Computed values

r²SCAN gives Fe$_3$Pt$_{13}$ (Amm2, #38) a largest atomic moment of 3.49 μB, a magnetisation of 0.74 T, a size of the spin polarisation at Fermi level of 31 % and a lead of parallel spins over the best other order of 21 meV per magnetic atom.
r²SCAN predicts that Hg$_2$Tl$_4$ClF$_3$ (C222, #21) has a mean distance from Cl to its 4 nearest neighbours of 2.839 Å.
r2SCAN+U predicts that YCoO$_3$ (Pnma, #62) has a mean phonon frequency (Y) of 193 cm-1, a mean phonon frequency (Co) of 326 cm-1 and a mean phonon frequency (O) of 466 cm-1.
r²SCAN predicts that MgGa$_8$Al$_2$ (Cmmm, #65) has a calculated band gap of 0.00 eV.
r2SCAN with HSE06 band edges gives a Ga-on-Al antisite defect (Ga$_\text{Al}$) in GaAlP$_2$ (I$\bar{4}$2d, #122) (in the growth that favours it most) a formation energy with Fermi level in mid gap of 0.01 eV.
r2SCAN+U predicts that Gd$_3$MoO$_7$ (P2$_1$2$_1$2$_1$, #19) has a net magnetic moment of 0.00 μB/atom.
r2SCAN+U predicts that TlNpCl$_5$ (C2/c, #15) has an energy above hull of 31 meV/atom and a density of 4.26 g/cm³.
r²SCAN predicts that Pt2CuZn4 (P21/c) has an absorption of a small sphere in water (400 to 700 nm) of 20 μm²/μm³ and an absorption of a small sphere in water (700 to 1350 nm) of 4.5 μm²/μm³.